DFT results

According to r²SCAN, CaLa2Ag in Immm has an interband imaginary permittivity ε″ at 3 eV of 7.1 and an interband imaginary permittivity ε″ at 5 eV of 3.4. At the r²SCAN level, CuAu5Zn6 in Immm shows a ⟨q_Bader⟩(Cu) of -0.01 e, a ⟨q_Bader⟩(Au) of -0.67 e and a ⟨q_Bader⟩(Zn) of 0.56 e. At the r²SCAN level, Sc3Fe in Immm shows a ⟨q_Bader⟩(Sc) of 0.92 e and a ⟨q_Bader⟩(Fe) of -2.75 e. At the PET-OMat-S (machine-learned potential) level, MnNaO₂ in P1̄, No. 2 shows a Hill shear modulus of 62.89 GPa, a Hill Young's modulus E_H of 152.6 GPa, a Poisson's ratio (Voigt–Reuss–Hill average) of 0.213, a longitudinal wave velocity of the polycrystalline aggregate of 6.545 km/s, a shear sound speed (polycrystalline) of 3.951 km/s and a θ_D from elastic constants of 579.1 K. At the PBEsol level, NiRu₃ in I4/mmm, No. 139 (at a pressure of 2 GPa) (remark: doubtful) shows a DOS within ~0.2 eV of E_F of 1.334 states/eV per atom. At the r²SCAN level, V₃CuO₈ in Cm, No. 8 shows a net magnetic moment μ of 0.0 μB per atom. According to r²SCAN+rVV10, zinc-blende ZnPo has a crystallographic density D_x of 7.33 g/cm^3, an energy relative to competing phases of -260 meV atom⁻¹ and an E_coh of 2.34 eV per atom. Measurements on it find a density of 7.2 g/cm³ (sphalerite). According to SevenNet-0 (machine-learned potential), PbSrCl₄ in P4/mmm, No. 123 has an E_form of -1.9 eV per atom. According to r²SCAN, Ir₄La₂As₃P in P4̄m2, No. 115 has a closest Ir–As contact distance of 2.40 Å, a closest Ir–P contact distance of 2.40 Å and a closest La–As contact distance of 3.22 Å. According to r²SCAN, Pt₂Pd₅La₅ in C2/m, No. 12 has an unscreened Drude ħω_p of 2.80 eV, a lowest of the three principal unscreened plasma energies of 2.49 eV, a first (lowest) plasmon energy of 10.19 eV, a solar absorptance α_s (opaque) of 47 %, a T_lum (film thickness 10 nm) of 33 % and a spectral width of the hyperbolic regime of 0.00 eV. At the r²SCAN+rVV10 level, a (111)-oriented antifluorite PtK₂Cl₆ surface in Fm3̄m, No. 225 (KCl₃ termination above Pt) shows a directionally averaged tensile surface stress of 0.1 N/m. According to r²SCAN, Zn₂RhMgBa in P4/mmm, No. 123 has an interband imaginary permittivity ε″ at 3 eV of 9.6 and an interband imaginary permittivity ε″ at 5 eV of 4.9.